Calculated properties

| Compound | Symmetry | Theory | Result |
|---|---|---|---|
| RhPd2In4 | I4/mmm | r2SCAN meta-GGA | field gradient Vzz (Rh) 1.65 ×10²¹ V/m²; field gradient's asymmetry (Rh) 0.00; field gradient Vzz (Pd) -2.64 ×10²¹ V/m²; field gradient's asymmetry (Pd) 0.66; quadrupole coupling size (Pd) 42.2 MHz; highest NQR line (Pd) 11.8 MHz |
| EuRh2P2 | I4/mmm | r2SCAN meta-GGA | field gradient Vzz (P) 5.19 ×10²¹ V/m²; field gradient's asymmetry (P) 0.00 |
| PbPdUO6 | P-31c | r2SCAN meta-GGA | field gradient Vzz (Pb) -8.42 ×10²¹ V/m²; field gradient's asymmetry (Pb) 0.00; field gradient Vzz (U) 37.0 ×10²¹ V/m²; field gradient's asymmetry (U) 0.00; field gradient Vzz (O) 11.1 ×10²¹ V/m²; field gradient's asymmetry (O) 0.37 |
| Ca2ScIr4Ge3 | P-4m2 | r2SCAN meta-GGA | field gradient Vzz (Ca) 0.79 ×10²¹ V/m²; field gradient's asymmetry (Ca) 0.19; quadrupole coupling size (Ca) 0.775 MHz; highest NQR line (Ca) 0.165 MHz; field gradient Vzz (Sc) 1.01 ×10²¹ V/m²; field gradient's asymmetry (Sc) 0.00 |
| Zr4ZnGa | P4/mcc | r2SCAN meta-GGA | field gradient Vzz (Zr) 4.87 ×10²¹ V/m²; field gradient's asymmetry (Zr) 0.95; quadrupole coupling size (Zr) 20.7 MHz; highest NQR line (Zr) 5.53 MHz; field gradient Vzz (Zn) 5.65 ×10²¹ V/m²; field gradient's asymmetry (Zn) 0.00 |
| LaRhGa2Si | Imm2 | r2SCAN meta-GGA | field gradient Vzz (Si) -2.95 ×10²¹ V/m²; field gradient's asymmetry (Si) 0.26 |
| MgRu2Si | Cmcm | r2SCAN meta-GGA | field gradient Vzz (Mg) -0.62 ×10²¹ V/m²; field gradient's asymmetry (Mg) 0.95; quadrupole coupling size (Mg) 2.96 MHz; highest NQR line (Mg) 0.791 MHz; field gradient Vzz (Ru) 1.19 ×10²¹ V/m²; field gradient's asymmetry (Ru) 0.23 |
| FrLiSnF6 | P312 | r2SCAN meta-GGA | field gradient Vzz (Fr) -29.2 ×10²¹ V/m²; field gradient's asymmetry (Fr) 0.00; field gradient Vzz (Li) -0.03 ×10²¹ V/m²; field gradient's asymmetry (Li) 0.00; quadrupole coupling size (Li) 0.029 MHz; highest NQR line (Li) 0.015 MHz |
| Zr2BS | R-3m | r2SCAN meta-GGA | field gradient Vzz (Zr) 1.00 ×10²¹ V/m²; field gradient's asymmetry (Zr) 0.00; quadrupole coupling size (Zr) 4.25 MHz; highest NQR line (Zr) 1.28 MHz; field gradient Vzz (B) 0.07 ×10²¹ V/m²; field gradient's asymmetry (B) 0.00 |
| NbV2Ru3 | P4/mmm | r2SCAN meta-GGA | field gradient Vzz (Nb) -2.40 ×10²¹ V/m²; field gradient's asymmetry (Nb) 0.00; quadrupole coupling size (Nb) 18.6 MHz; highest NQR line (Nb) 3.10 MHz; field gradient Vzz (V) 1.53 ×10²¹ V/m²; field gradient's asymmetry (V) 0.00 |
| YAg7F12 | P-1 | r2SCAN meta-GGA | field gradient Vzz (Y) 7.06 ×10²¹ V/m²; field gradient's asymmetry (Y) 0.39 |
| Zr3Ru3SiP2 | P-62m | r2SCAN meta-GGA | field gradient Vzz (Zr) -4.59 ×10²¹ V/m²; field gradient's asymmetry (Zr) 0.38; quadrupole coupling size (Zr) 19.5 MHz; highest NQR line (Zr) 5.71 MHz; field gradient Vzz (Ru) -3.87 ×10²¹ V/m²; field gradient's asymmetry (Ru) 0.43 |